Calculations on Ba2BrF2 (space group P4/nmm) with optB86b-vdW yield a magnetic moment per formula unit of 0.00 μB. Calculations on SnIrMn2Sc3Ge2 (space group Amm2) with rMS-RPBEl (remark: another spin order may be lower) yield a magnetic moment per formula unit of 6.46 μB. With PBEsol+SOC, we obtain for NiPt7 (space group Fm-3m) (remark: doubtful; other calculations of this phase find no net moment) a magnetic moment per formula unit of 1.39 μB. With r2SCAN+rVV10, we obtain for NbCs2I4Br2 (space group I4/mmm) a magnetic moment per formula unit of 0.00 μB.